DFT-r2SCAN gives Pu3NpS4 (space group Pm-3m, no. 221) a distance to the convex hull of 20 meV per atom, a crystal binding energy relative to isolated atoms of 5.37 eV/atom, a DOS at the Fermi level of 0.78 per eV per atom, a γ_band of 14.72 mJ/(mol K²), a ρ of 10 g/cm³ and a ΔHf (incl. SOC) of -2.061 eV/atom.